Calculated properties

| formula | space group | method | r2SCAN gap without the coupling [eV] | expt. |
|---|---|---|---|---|
| Sr₂ZnWO₆ (strontium zinc tungstate) | I4/m, no. 87 | r2SCAN meta-GGA | 3.41 | - |
| SrTe₂ | Pnma, no. 62 | r2SCAN meta-GGA | 0.78 | - |
| lead barysilite (Pb₃Si₂O₇) | - | r2SCAN meta-GGA | 3.11 | - |
| LaTe2O5Br | I4/mmm | r2SCAN meta-GGA | 2.83 | - |
| chalcostibite CuSbS2 | Pnma | r2SCAN meta-GGA | 1.00 | optical gap 1.5 eV (surface oxidised to antimony oxide, optical measurements) |
| AcO(OH) | P2₁, no. 4 | r2SCAN meta-GGA | 4.04 | - |
| CsH₃P₂O₆ | P-1, no. 2 | r2SCAN meta-GGA | 6.37 | - |
| PbB₅O₇F₃ | Cmc2₁, no. 36 | r2SCAN meta-GGA | 6.25 | - |
| C₁₈H₂₄K₂O₈S₂ | P-1, no. 2 | r2SCAN meta-GGA | 4.32 | - |
| GaCl₄ | C2/m, no. 12 | r2SCAN meta-GGA | 3.24 | - |
| CsNaCeF₆ | P-31c, no. 163 | r2SCAN meta-GGA | 3.53 | - |
| C₆H₁₀O₃ | P3₂, no. 145 | r2SCAN meta-GGA | 5.01 | - |
| FrScF₄ | Cmcm, no. 63 | r2SCAN meta-GGA | 6.54 | - |
| AgInP2O7 | P21/c | r2SCAN meta-GGA | 3.13 | - |
| PbSnTe₂ | R-3m, no. 166 | r2SCAN meta-GGA | 0.55 | - |
| AlTe | C2/m | r2SCAN meta-GGA | 1.24 | - |